## Ccce AuSn4(110) on P63mc CdBr2(0001) [4H polytype]
r²SCAN+rVV10 results
shortest nearest-neighbour distance across the interface: 3.52 Å
interface dipole: 0.06 eV